| Compound | Space group | Method | net magnetic moment μ [Bohr magnetons per atom] |
|---|---|---|---|
| GdTa₂V₂C₅ | R3̄m, #166 | r²SCAN | 0.00 |